{"formula": "HfNbTi2C4", "sg": "Cm", "xc": "r2SCAN+D3(BJ)-ATM", "unit cell volume (Z = 2) [Å³]": 175.3}
{"formula": "ordered Ba0.5Sr0.5SeO4", "sg": "R-3", "xc": "HSE06 hybrid DFT", "volume of the unit cell (hexagonal axes, 36 atoms) [Å³]": 580.4}
{"formula": "In15WSe16S8", "sg": "Cm", "xc": "r2SCAN+rVV10", "volume of the conventional unit cell [Å³]": 2614, "number of atoms in the cell": 80}
{"formula": "aragonite-type AmBO3", "xc": "r2SCAN meta-GGA", "unit cell volume [Å³]": 232.4, "number of formula units Z": 4}
{"formula": "CdAs2S4", "sg": "R-3m", "xc": "HSE06+D3", "unit cell volume (hexagonal axes, 21 atoms) [Å³]": 426.6, "volume per atom [Å³]": 20.31}
{"formula": "In3GaSe4Te4", "sg": "P1", "xc": "DFT (PBEsol)", "unit cell volume (12 atoms) [Å³]": 346.6}
{"formula": "ordered Al0.5In0.5CuO2", "sg": "P-3m1", "xc": "r2SCAN+D3(BJ)", "unit cell volume (8 atoms) [Å³]": 92.98}
{"formula": "PbCl2-type ThS2", "sg": "Pnma", "xc": "r2SCAN meta-GGA", "unit cell volume (Z = 4) [Å³]": 271.9}
{"formula": "BaSCl", "sg": "C2/m", "xc": "WC", "cell volume V (12 atoms) [Å³]": 341.7}
{"formula": "Mo", "sg": "Im-3m", "xc": "DFT (PBEsol)", "unit cell volume [Å³]": 30.64, "number of atoms in the cell": 2}
{"formula": "CaMgS2", "sg": "R-3m", "xc": "DFT (PBEsol)", "unit cell volume (hexagonal axes, 12 atoms) [Å³]": 237.3}
{"formula": "uranium monoarsenide", "sg": "Pm-3m", "xc": "DFT-LDA", "volume of the conventional unit cell [Å³]": 39.70, "number of formula units Z": 1}
{"formula": "Rb2AgBr7", "sg": "I4/mmm", "xc": "PET-OMat-S (machine-learned potential)", "unit cell volume (Z = 2) [Å³]": 766.3}
{"formula": "ideal β-cristobalite germanium oxide", "xc": "rigid-ion Morse (force field)", "unit cell volume (24 atoms) [Å³]": 499.2}
{"formula": "Al2CS", "sg": "P3m1", "xc": "PET-OMAD-S (machine-learned potential)", "unit-cell volume (4 atoms) [Å³]": 61.40}
{"formula": "TaTi2AlB", "sg": "P4/mmm", "xc": "MS-B86bl", "cell volume [Å³]": 78.56, "number of atoms in the cell": 5}
{"formula": "HoIr2", "sg": "Fd-3m", "xc": "r2SCAN+D4", "unit cell volume [Å³]": 419.8, "number of atoms in the cell": 24}
{"formula": "Ni4In", "sg": "Imma", "xc": "DFT (PBEsol)", "unit cell volume (20 atoms) [Å³]": 243.2, "volume per atom [Å³]": 12.16}
{"formula": "TiPt2H", "sg": "I-4m2", "xc": "r2SCAN meta-GGA", "volume of the conventional unit cell [Å³]": 100.6, "number of formula units Z": 2}
{"formula": "LaIn3", "sg": "Pm-3m", "xc": "DFT (PBEsol)", "volume of the unit cell (Z = 1) [Å³]": 103.5}
{"formula": "Ni2Cu3Al5", "sg": "Cm", "xc": "DFT (PBEsol)", "volume of the conventional unit cell (Z = 2) [Å³]": 262.9, "volume per atom [Å³]": 13.14}
{"formula": "wurtzite-derived Mg2SbN3", "sg": "Cmc2_1", "xc": "PET-MAD-S 1.6 (machine-learned potential)", "unit cell volume [Å³]": 326.7, "number of formula units Z": 4}
{"formula": "B2AsP", "sg": "P-4m2", "xc": "DFT (PBEsol)", "unit cell volume (Z = 3) [Å³]": 150.8, "volume per atom [Å³]": 12.57}
{"formula": "Ta2NiSi2", "sg": "Immm", "xc": "r2SCAN meta-GGA", "unit-cell volume (10 atoms) [Å³]": 139.3}
{"formula": "Na3Os2Sb5", "sg": "P1", "xc": "r2SCAN meta-GGA", "unit cell volume (Z = 1) [Å³]": 245.2, "volume per atom [Å³]": 24.52}
{"formula": "Bi2O2Te", "sg": "I4/mmm", "xc": "r2SCAN+D4", "cell volume [Å³]": 201.4, "number of formula units Z": 2, "volume per atom [Å³]": 20.14}
{"formula": "Sr2PtCu", "sg": "P6_3/mmc", "xc": "r2SCAN meta-GGA", "unit cell volume (Z = 2) [Å³]": 257.1, "volume per atom [Å³]": 32.14}
{"formula": "La3ScGe3", "sg": "P-6m2", "xc": "SevenNet-l3i5 (machine-learned potential)", "volume of the conventional unit cell [Å³]": 197.2, "number of formula units Z": 1}
{"formula": "Co3PdNi", "sg": "Cmcm", "xc": "EAM (force field)", "volume of the unit cell [Å³]": 239.7, "number of atoms in the cell": 20}
{"formula": "Al7As4Sb3", "sg": "R3m", "xc": "DFT (PBE)", "unit cell volume (hexagonal axes, 42 atoms) [Å³]": 1104}
{"formula": "Sr3Cd2SnGe", "sg": "Imm2", "xc": "PET-OMat-S (machine-learned potential)", "cell volume V [Å³]": 454.3, "number of atoms in the cell": 14}
{"formula": "V2Co12P7", "sg": "P-6", "xc": "r2SCAN meta-GGA", "unit cell volume [Å³]": 232.1, "number of atoms in the cell": 21}